## orthorhombic Al2In2N2PAs (space group Pmm2)
HISS results
lowest Γ-point phonon frequency excluding acoustic modes (imaginary reported as negative): 93.77 1/cm

## rhombohedral RaThAs2 (space group R-3m)
r2SCAN+rVV10 results
electron effective mass m*: 0.29 mₑ

## cubic V6IrSn (space group Pm-3)
DFT (r2SCAN) results
DOS(EF): 0.90 per eV per atom

## Zr3Mn (space group Immm)
DFT (r2SCAN) results
maximum ρλ over the transport axes: 23.4 ×10⁻¹⁶ Ω m²

## AgNi2O4 (space group R-3m)
r2SCAN+U results
maximum ρλ over the transport axes: 30.4 ×10⁻¹⁶ Ω m²
current spin polarisation P: 100 %

## cubic CuIn2S4 (space group Fd-3m)
DFT (r2SCAN) results
reflectivity at 450 nm: 20 %
reflectivity at 550 nm: 15 %
reflectivity at 633 nm: 10 %
reflectivity at 650 nm: 10 %

## triclinic SrVMoO6 (space group P1)
r2SCAN+U results
mean on-site force constant Φii of Sr: 92 N/m
mean on-site force constant Φii of V: 411 N/m
mean on-site force constant Φii of Mo: 614 N/m
mean on-site force constant Φii of O: 225 N/m

## thenardite-type silver(I) sulfate
DFT (r2SCAN) results
Ag-site Vzz: -7.09 ×10²¹ V/m²
ηQ(Ag): 0.08
S-site Vzz: -0.093 ×10²¹ V/m²
ηQ(S): 0.91
magnitude of the S quadrupole coupling constant: 0.156 MHz
highest ν_NQR(S): 0.088 MHz

## cubic hafnium dioxide
the Bethe-Salpeter equation for an X-ray absorption spectrum (on r2SCAN's bands) results
BSE absorption cross-section at the first O K-edge peak: 1.69 Mb

## AlBiO3 (space group C2/m), +2% biaxial strain in the (001) plane
SevenNet-0 (machine-learned potential) results
lowest Γ-point phonon frequency excluding acoustic modes (imaginary reported as negative): 61.78 1/cm

## ScOCl (space group Pmmn), O on Cl's site
DD-RSH-CAM results
trap level Et − Ev (+1/0): 2.04 eV
trap depth Ec − Et (+1/0): 5.80 eV
trap level Et − Ev (0/-1): 3.20 eV
trap depth Ec − Et (0/-1): 4.65 eV

## monoclinic Sr2ThLi2S5 (space group C2/m)
hybrid DFT (HSE06) results
E_f: -2.01 eV/atom